compound; space group; method; remark; net magnetic moment [μB/formula unit]
CsGeBi; P63mc; r2SCAN+rVV10; -; 0.00
Co3RuSi4; #146; r2SCAN meta-GGA; other calculations of this phase find no net moment; 1.17
ScTi4P5; C2/c; r2SCAN+rVV10; -; 0.00
Zr3O; #166; r2SCAN meta-GGA; -; 0.00
GaSi; #216; r2SCAN meta-GGA; -; 0.00
AgRbCs2F6; #225; r2SCAN meta-GGA; -; 0.00
Ag3RuCa2O6; #12; r2SCAN meta-GGA; other calculations of this phase find no net moment; 3.00
CuHg2Pt2O6; C2/m; r2SCAN meta-GGA; -; 0.00
AuCo; #129; WC; another spin order may be lower; 1.67
OsMnCa2O6; #14; DFT (PBE); -; 1.0
Ir3O7; C2/c; r2SCAN meta-GGA; -; 0.00
Fe2SrO4; #74; HSE06 hybrid DFT; -; 0.00
Ni2TeS3; #4; r2SCAN+rVV10; -; 0.09
ZrMnRbF7; #63; r2SCAN+U; the magnetic order is undecided; 0.00
Ga2Co2Ir2TiHf; #115; DFT-LDA; doubtful: it relaxed to a cell whose proportions differ from the given one's by over 8%; 0.00
BiRhBaO6; #149; AM05; another spin order may be lower; 2.05
TcTiBaRaO6; #8; r2SCAN+rVV10; -; 0.00
ScCrMn; Amm2; r2SCAN meta-GGA; -; 0.00
Cu3TlS3; #223; r2SCAN meta-GGA; -; 0.00
BiPd2Te; #187; r2SCAN meta-GGA; -; 0.00
Al2Mn4Bi2PbCaO16; #6; r2SCAN+U+rVV10; -; 0.00
LiK2Sb3O9; #34; r2SCAN meta-GGA; -; 0.00
Si19Te8; R3c; r2SCANh; -; 0.00
Ti2CsSb2H; #123; r2SCAN+rVV10; -; 0.00